With DFT-r2SCAN, we obtain for Nb$_{5}$Si$_{2}$ (space group Cmce, no. 64) a unit cell volume of 2339 Å³ and a number of formula units Z of 20.

Calculations on WRu2Pt (space group Amm2) with PET-MAD-S 1.6 (machine-learned potential) yield a unit cell volume (Z = 4) of 231.7 Å³ and a volume per atom of 14.48 Å³.

With DFT-PBEsol, we obtain for silver iodide (space group Fm$\bar{3}$m, no. 225) a unit cell volume of 214.1 Å³ and a number of atoms in the cell of 8.

Calculations on SrMn$_{4}$O$_{8}$ (space group C2/m, no. 12) with DFT-r2SCAN yield a unit cell volume of 357.2 Å³ and a number of atoms in the cell of 26.

With DFT-r2SCAN, we obtain for beta-tin nitride a unit cell volume of 233.1 Å³ and a number of atoms in the cell of 14.

With DFT-PBE, we obtain for Al6Ga2PAs7 (space group Cm) a unit cell volume (32 atoms) of 743.4 Å³.

Calculations on CsRbK$_{4}$O$_{2}$Cl$_{2}$ (space group P4/m, no. 83) with SCAN0 yield a unit cell volume of 283.5 Å³ and a number of formula units Z of 1.

With DFT-HSE06, we obtain for La$_{7}$Cu$_{16}$InO$_{32}$ (space group C2, no. 5) a unit cell volume (112 atoms) of 1320 Å³ and a volume per atom of 11.79 Å³.

With MACE-MPA-0 (machine-learned potential), we obtain for HfAlSe (space group P4/nmm) a unit cell volume (6 atoms) of 116.6 Å³.

With DFT (LDA), we obtain for SrCa3Pt (space group Pm-3m) a unit cell volume (5 atoms) of 172.6 Å³.

With DFT-r2SCAN, we obtain for Cs$_{2}$U$_{3}$OsO$_{12}$ (space group R$\bar{3}$m, no. 166) a unit cell volume (hexagonal axes) of 981.2 Å³, a number of formula units Z of 3 and a volume per atom of 18.17 Å³.

With r²SCAN+SOC, we obtain for SrCu$_{5}$ (space group F$\bar{4}$3m, no. 216) a unit cell volume of 366.2 Å³, a number of atoms in the cell of 24 and a volume per atom of 15.26 Å³.

With DFT-PBEsol, we obtain for MgTaAu$_{2}$ (space group P4/mmm, no. 123) a unit cell volume of 68.38 Å³ and a number of formula units Z of 1.

Calculations on NaLaZr$_{2}$O$_{6}$ (space group Imm2, no. 44) with DFT-r2SCAN yield a unit cell volume of 270.4 Å³, a number of atoms in the cell of 20 and a volume per atom of 13.52 Å³.

With r²SCAN+rVV10, we obtain for HfV4Se10 (space group P-3m1) a unit cell volume (Z = 1) of 319.7 Å³.

Calculations on Mn$_{2}$Ni$_{3}$Ga (space group I4/mmm, no. 139) with DFT-r2SCAN yield a unit cell volume (Z = 4) of 291.6 Å³.

Calculations on Cd$_{3}$BN$_{3}$ (space group P4/mmm, no. 123) with SevenNet-l3i5 (machine-learned potential) yield a unit cell volume (7 atoms) of 98.54 Å³ and a volume per atom of 14.08 Å³.

With rev-vdW-DF2, we obtain for MgO (space group Fm-3m) a unit cell volume (8 atoms) of 75.25 Å³.

With r²SCAN+D4, we obtain for SbAsP$_{6}$ (space group R3, no. 146) a unit cell volume (hexagonal axes, 24 atoms) of 516.7 Å³.

Calculations on Ca$_{2}$HfRh$_{4}$As$_{3}$ (space group P$\bar{4}$m2, no. 115) with DFT-r2SCAN yield a unit cell volume of 182.5 Å³, a number of formula units Z of 1 and a volume per atom of 18.25 Å³.

With DFT-r2SCAN, we obtain for Hg2RhF8 (space group P-1) a unit cell volume (Z = 1) of 152.5 Å³.

With PBE+U, we obtain for Cu$_{3}$MnRhO$_{5}$ (space group P2/m, no. 10) a unit cell volume (Z = 2) of 235.0 Å³.

With DFT-PBEsol, we obtain for tungsten triselenide (space group P4/nmm, no. 129) a unit cell volume (8 atoms) of 267.1 Å³.

With DFT-PBEsol, we obtain for hexagonal nickel(II) telluride a unit cell volume of 71.58 Å³ and a number of formula units Z of 2.